compound; space group; functional; unit-cell volume [Å³]; number of formula units Z; volume per atom [Å³]
La₂RuSe; P4/mmm; mBEEF; 106.7; 1; 26.67